Simulation summary

Crystal  Space group  Case  Theory  Specific surface energy [J/m^2]
LiCaCoH6  F-43m  (110) surface, 7.1 Å film  PBEsol  0.64